Simulation summary

Calculations on mobile electrons in trigonal thallium pyrovanadate (Tl4V2O7) [P-3m1] with r2SCAN with spin–orbit coupling yield a highest power factor over relaxation time (300 K) of 6.0 ×10¹⁰ W/(m K² s), a highest power factor over relaxation time (600 K) of 11 ×10¹⁰ W/(m K² s) and a highest power factor over relaxation time (900 K) of 15 ×10¹⁰ W/(m K² s).
Calculations on Ca3N [P63/mcm] with r2SCAN+rVV10 yield a shear modulus of 14.2 GPa, a Young's modulus of 36.4 GPa, a Poisson ratio of 0.28, a density of 1.91 g/cm³, a hydrostatic bulk modulus of 26.1 GPa and a universal anisotropy index of 4.0.
Calculations on tetragonal Li2TlAlSe4 [I-4] with PBEsol yield an electron effective mass of 0.26 m_e.
With r2SCAN+rVV10 with HSE06 band edges, we obtain for fluorine replacing oxygen (F_O) in orthorhombic Au2O(SeO3)2 [Pba2] (site 2a at 0 0 0.69, in equilibrium with the phases into which the crystal would decompose) (remark: further charges may be stable) a formation energy with Fermi level in mid gap of 0.56 eV.
Calculations on tetragonal Ni6GaSe2 [I4mm] with r2SCAN yield a mean Bader charge (Ni) of 0.06 e, a mean Bader charge (Ga) of 0.46 e and a mean Bader charge (Se) of -0.42 e.
With r2SCAN, we obtain for rhombohedral La6OsO12 [R-3] an electrons per atom (filled shells, La 5d) of 1.1, a band centre from the valence band top (filled shells, La 5d) of -2.98 eV, an electrons per atom (filled shells, La 4f) of 0.2, a band centre from the valence band top (filled shells, La 4f) of -2.04 eV, an electrons per atom (filled shells, Os 5d) of 5.0 and a band centre from the valence band top (filled shells, Os 5d) of -4.95 eV.
With HSE06, we obtain for monoclinic AgCuGa2TeS3 [Cm] an electron effective mass of 0.16 m_e.
Calculations on tetragonal NaSr2CeF8 [I-4m2] with r2SCAN+U yield an energy above hull of 17 meV/atom and a density of 4.36 g/cm³.
With r2SCAN+U, we obtain for CoTaNbO6 [P42nm] a quadrupole coupling size (Ta) of 588 MHz, a highest NQR line (Ta) of 115 MHz, a field gradient Vzz (Nb) of 2.76 ×10²¹ V/m², a field gradient's asymmetry (Nb) of 0.36, a quadrupole coupling size (Nb) of 21.3 MHz and a highest NQR line (Nb) of 3.52 MHz.
With HSE06 with spin–orbit coupling, we obtain for mobile electrons in monoclinic BaZr2F10 [C2/c] a Seebeck coefficient at 900 K (doping 1e+18 per cm³) of -764 μV/K, a Seebeck coefficient at 900 K (doping 1e+19 per cm³) of -565 μV/K, a Seebeck coefficient at 900 K (doping 1e+20 per cm³) of -367 μV/K and a Seebeck coefficient at 900 K (doping 1e+21 per cm³) of -168 μV/K.
Calculations on orthorhombic Ag2CuSeBr2 [Imm2] with r2SCAN yield a magnetic moment of 0.00 μB/atom.
As measured, PdCl2 (phase not stated) has a cohesive energy of 2.83 eV per atom (heats of formation) and a density of 4 g/cm³ (291 K). With r2SCAN+rVV10, we obtain for beta-palladium chloride an energy above hull of 5 meV/atom, a cohesive energy of 3.06 eV/atom and a density of 4.30 g/cm³.
Calculations on rhombohedral Ga2Al5As4Sb3 [R3m] with PBEsol yield a formation energy of -0.25 eV/atom.
Calculations on C16H16CdO10S [C2] with r2SCAN+rVV10 yield a gap slope with pressure of -54.9 meV/GPa, a computed gap slope with log volume of 0.99 eV, a computed least direct gap slope with log volume of 1.02 eV and a hydrostatic bulk modulus of 18.1 GPa.
Calculations on monoclinic LaVOS2 [C2/m] with r2SCAN yield a quadrupole coupling size (O) of 1.32 MHz and a highest NQR line (O) of 0.377 MHz.
With r2SCAN, we obtain for hexagonal SrMg6Ga4 [P-6m2] an interband ε2 (3 eV) of 12 and an interband ε2 (5 eV) of 2.5.
Calculations on tetragonal calcium silicon nitride (CaSiN2) [I-42d] with r2SCAN with the gap of HSE06, with independent particles yield a highest principal long-wave refractive index of 2.09 and an energy of the single oscillator that stands for its dispersion of 9.3 eV.
Experimentally, CaSnS3 (orthorhombic, Pnma) has a band gap of 1.72 eV (film). With r2SCANh+SOC, we obtain for CaSnS3 [R-3c] a computed smallest direct gap of 1.215 eV.
With r2SCAN, we obtain for tetragonal Fe2Pd5Cu [I4/mmm] a field gradient Vzz (Fe) of -1.80 ×10²¹ V/m², a field gradient's asymmetry (Fe) of 0.96, a field gradient Vzz (Cu) of -2.75 ×10²¹ V/m², a field gradient's asymmetry (Cu) of 0.00, a quadrupole coupling size (Cu) of 14.6 MHz and a highest NQR line (Cu) of 7.32 MHz.
With LDA, we obtain for LaHfP2 [R-3m] a computed band gap of 0.00 eV.
Calculations on rhombohedral AuSiP [R3m] with r2SCAN yield a mean longitudinal polar phonon of 53 meV.
With PBEsol, we obtain for tetragonal CsCuCl2 [P4/nmm] a formation energy of -1.21 eV/atom.
Calculations on MgPtGa [P-6m2] with SCAN+rVV10 yield a reflectance at 589 nm of 50.53 %, a refractive index at 589 nm of 3.116, an extinction coefficient at 589 nm of 2.873, a refractive index at 193 nm of 1.226 and an extinction coefficient at 193 nm of 1.822.
Calculations on triclinic C19H13BrO3S [P-1] with r2SCAN+rVV10 yield a distance to the next valence band of 0.00 eV.